Simulation summary

r²SCAN run on MnGa (Pmma), (111)-oriented surface finished: workfunction = 4.40 eV
LDA run on Ba₂MnPt₃Sn₄ (P-4m2), neutral Sn vacancy (site 1 of 3), 30-site supercell finished: density of states N(E) averaged over approximately E_F ± 0.4 eV = 0.633 states/eV per atom, spin polarization P close to the Fermi level = -3.38 %, total spin moment m_s of the cell = 10.54 μ_B, max. atomic spin moment m_s = 3.793 μ_B
r²SCAN run on MoO₃ (Pna2₁), evaluated at temperature T = 300 K finished: lattice heat conductivity = 4.8 W/m·K, lattice thermal conductivity without isotope scattering = 4.8 W/m·K, κ_lat (grain size 100 nm) = 4.2 W/m·K, lattice heat diffusivity = 2.2 mm²/s, C_V = 2.22 MJ/(m³ K), heat-capacity-weighted mean anharmonic linewidth relative to frequency (%) = 2.3
HSE06 run on KFe₂O₄(O₂) (P-1) finished: largest unsigned sphere-projected magnetic moment among iron sites = 3.16 μ_B, largest unsigned sphere-projected magnetic moment among oxygen sites = 0.53 μ_B
r²SCAN+U run on NiFe₅O₈ (C2/m) finished: theoretical band-gap energy = 0.44 eV
HSE06 run on TaV₂Mn (Immm) finished: lowest zone-center optical phonon frequency (negative if imaginary) = 173.2 1/cm
r²SCAN run on Zr₂Ru₃SiTe (R3m) finished: heat of formation = -0.58 eV/atom
MACE-MPA-0 (machine-learned potential) run on U3Pd2PtIn3 (P-6) finished: atomic volume = 21.9 A^3/atom
r²SCAN run on ordered Ba₀.₅Sr₀.₅Mg (Fm-3m), (111)-oriented surface, terminated by half a plane of Sr, with Mg beneath finished: γ_surf = 0.59 J m-2
r²SCAN run on Y₃Mg₄ (I4/mmm) finished: stiffness coefficient c11 = 67.8 GPa, stiffness coefficient c12 = 14.7 GPa, stiffness coefficient c13 = 35.7 GPa, stiffness coefficient c33 = 57.7 GPa, stiffness coefficient c44 = 44.6 GPa, stiffness coefficient c66 = 21.9 GPa
r²SCAN run on Ti₆PdAu (Pm-3) finished: mean energy for a set of vacant lattice sites = 2.52 eV
r²SCAN+rVV10 run on PbSnS₂ (Pmc2₁) finished: bulk modulus B = 37 GPa
r²SCAN+rVV10 with HSE06 band edges run on Ag₂CdSnSeS₃ (Cm), substitutional N impurity at the Se site, at the chemical potential limit most favorable to the defect finished: formation energy in the +1 charge state with the Fermi level at the valence band maximum = 4.38 eV, formation energy in the 0 charge state with the Fermi level at the valence band maximum = 3.60 eV, formation energy in the -1 charge state with the Fermi level at the valence band maximum = 4.27 eV
r²SCAN run on YMnPdSi₂ (I-4m2) finished: unscreened plasma frequency = 2.40 eV, rms band velocity at the Fermi level = 3.44 ×10⁵ m/s, bulk resistivity × electron mean free path = 31.2 ×10⁻¹⁶ Ω m², lowest plasma frequency ω_p = 2.24 eV, largest intraband plasma frequency = 2.70 eV, product of bulk resistivity and mean free path (ρ_0λ) along the optimal axis = 24.5 ×10⁻¹⁶ Ω m²
r²SCAN with hybrid band edges run on a-Hf₀.₇Nb₀.₃O₂.₁₅/GaN interface (remark: a learned potential made the glass; this method failed a lab check: barrier for electrons) finished: conduction band offset (barrier for electrons) = 1.407 eV
r²SCAN+U+rVV10 run on Tl2CrCl5 (P4/mmm) finished: V_zz(Tl) = 4.80 ×10²¹ V/m², asymmetry parameter of the electric field gradient at Tl = 0.89, V_zz(Cr) = 5.80 ×10²¹ V/m², asymmetry parameter of the electric field gradient at Cr = 0.00, magnitude of C_Q(Cr) = 21.0 MHz, highest nuclear quadrupole resonance frequency of chromium = 10.5 MHz
r²SCAN run on TaMo₇ (P4/mmm) finished: G-modulus = 121 GPa, tensile modulus = 316 GPa, transverse contraction ratio = 0.30, density = 11.1 g/cm³, hydrostatic bulk modulus = 265 GPa, universal elastic anisotropy index = 0.26
G0W0+BSE run on SrMg₂PAs (P3m1) finished: real part of the complex refractive index at 589 nm with excitonic effects = 3.102
r²SCAN + SOC run on Ni5Pd2Pt2 (C2/m) finished: magnetic anisotropy constant K = 1.49 MJ/m³, magnetic hardness parameter κ = 2.39, theoretical (BH)_max = 65 kJ/m³, total spin magnetisation (μ₀M_spin) = 0.57 T
r²SCAN+U+rVV10 run on RbMnSeCl₆ (P1) finished: electron m* at 3° relative to [110] = 1.8 m_e, electron m* at 25° relative to [10−1] = 8.7 m_e, electron m* at 15° relative to [1−11] = 27 m_e
r²SCAN + SOC run on C₁₄H₁₁NO₂S (P-1) finished: valence-band spin splitting = 0.00 meV, valence-band spin-splitting coefficient α = 0.00 eV Å, conduction band spin-splitting energy = 0.00 meV, conduction-band spin-splitting coefficient α = 0.00 eV Å
r²SCAN run on Li₃PtGe₂ (I4₁/amd) finished: heat of formation = -0.58 eV/atom
r²SCAN run on Ba₂AgIn₃Ga₄ (P-4m2) finished: ε_2 at 0.5 eV excluding the intraband (Drude) term = 61, ε_2 at 0.75 eV excluding the intraband (Drude) term = 35, ε_2 at 1 eV excluding the intraband (Drude) term = 24, ε_2 at 1.25 eV excluding the intraband (Drude) term = 19, ε_2 at 1.5 eV excluding the intraband (Drude) term = 24, ε_2 at 2 eV excluding the intraband (Drude) term = 25
HSE06 run on CuSc₀.₅Al₀.₅O₂ (P6₃/mmc), random-alloy phase finished: theoretical band-gap energy = 3.57 eV
r²SCAN+U run on NaBiCoF₆ (P-31c) finished: V_zz(F) = 7.59 ×10²¹ V/m², asymmetry parameter of the electric field gradient at F = 0.39
r²SCAN run on MgBeSiO₄ (Pnma) finished: density = 3.05 g/cm³, decomposition energy ΔE_d (compound minus competing phases) = 229 meV/atom, cohesion energy = 5.88 eV/atom
r²SCAN run on SrRh₂Zn₃ (P6/mmm) finished: unscreened plasma frequency = 2.85 eV, rms band velocity at the Fermi level = 5.04 ×10⁵ m/s, bulk resistivity × electron mean free path = 32.1 ×10⁻¹⁶ Ω m², lowest plasma frequency ω_p = 2.54 eV, largest intraband plasma frequency = 3.39 eV, product of bulk resistivity and mean free path (ρ_0λ) along the optimal axis = 25.0 ×10⁻¹⁶ Ω m²
r²SCAN run on X1-Nd₂SiO₅, evaluated at temperature T = 600 K finished: cutoff frequency for 50% of the phonon heat transport in 100 nm grains = 61 1/cm, cutoff frequency for 90% of the phonon heat transport in 100 nm grains = 265 1/cm
r²SCAN run on ordered Mg₀.₂Zn₀.₂Cd₀.₆S₀.₂Te₀.₈ (Cc) finished: density = 5.157 g/cm³, nearest-neighbor distance averaged over all atoms = 2.621 angstrom, unit-cell parameter a = 7.687 angstrom, cell length b = 22.33 angstrom, c-axis lattice parameter = 7.686 angstrom, conventional unit-cell parameter β = 108.8 degrees
r²SCAN run on ordered In₀.₂Al₀.₈N (I-4m2) finished: heat of formation = -1.26 eV/atom
r²SCAN+rVV10 run on La₄SnPTe₂ (P2/m) finished: lightness in the CIE L*a*b* color space = 63, color coordinate a* = -3, b* coordinate in CIELAB colour space = -3, chroma (C*_ab) = 4
r²SCAN+rVV10 run on CsLi₂OsCl₈ (P-1) finished: net magnetization = 0.00 μB per atom